| formula | symmetry | case | functional | result |
|---|---|---|---|---|
| Na3CoMn3S8 | #166 | - | r2SCAN | plasma frequency ωp 1.90 eV; r.m.s. Fermi speed 2.78 ×10⁵ m/s; resistivity–mean free path product (ρλ) 41.3 ×10⁻¹⁶ Ω m²; smallest principal plasma frequency 0.91 eV; largest intraband plasma frequency 2.24 eV; ρλ product along the best axis 30.5 ×10⁻¹⁶ Ω m² |
| Cu2HgSiTe2S2 | #5 | Al interstitial (Al_i) | r2SCAN, against HSE06's band edges | donor ionization energy 0.13 eV; ionization energy of the deepest defect level, measured from the nearer band edge 0.31 eV |
| Sr3AlSb3 | #64 | Sb-on-Al antisite defect (Sb_Al) | r2SCAN+rVV10 with HSE06 band edges | zero-phonon transition energy for electron capture by the q = +1 defect 0.67 eV; Franck-Condon shift dFC for capture of an electron by a center of charge +1 0.20 eV; mean phonon energy of the q → q − 1 electron-capture transition with q = +1 16 meV; Huang–Rhys factor (lower bound) for electron capture in the +1 charge state 11.9; classical electron capture barrier for charge state +1 0.28 eV; luminescence peak if a centre of charge +1 captures an electron radiatively 0.47 eV |
| SrMgZn2 | Pnma | - | r2SCAN | stiffness matrix element C44 21.7 GPa; stiffness matrix element C55 15.5 GPa; stiffness matrix element C66 28.1 GPa |